compound & symmetry & system & functional & result \\
\hline
MgCd2ZnSe4 & I-4 & Ni on Mg's site & hybrid DFT (HSE06) & E(0/−) - E$_{VBM}$ 2.07 eV; E$_{CBM}$ - E(0/−) 0.15 eV \\
cobalt zirconium selenide CoZrSe & P4/nmm & - & r2SCAN+rVV10 & density 6.87 g/cm^3; energy above the convex hull of competing phases 359 meV per atom; cohesive energy per atom 5.26 eV atom⁻¹; electronic density of states at the Fermi level N(E$_F$) 0.52 per eV per atom \\
BaSbAs$_2$ & C2/m & at 2 GPa & SG4 & calculated bandgap energy 0.00 eV \\
Fe-Rh-Pt compound FeRhPt$_2$ & I4/mmm & - & r2SCAN + spin-orbit coupling & magnetocrystalline anisotropy K 17.3 MJ/m³; anisotropy energy E$_{ani}$ 6.2 meV per magnetic atom; μ₀H_a 42 T; dimensionless magnetic hardness (κ) 4.48; upper limit of the energy product 216 kJ/m³; spin magnetization 1.04 T \\